## wurtzite-derived CdGeN2
r2SCAN+rVV10 results
electron density-of-states effective mass: 0.16 mₑ
DOS effective mass md* for holes: 5.01 mₑ
smallest splitting between the lowest and next conduction bands near the conduction band minimum: 2.94 eV
minimum directional electron effective mass: 0.16 mₑ
effective electron mass mn* in the direction of largest mass: 0.17 mₑ
energy separation between the CBM and the opposite-spin conduction band edge: 0.00 eV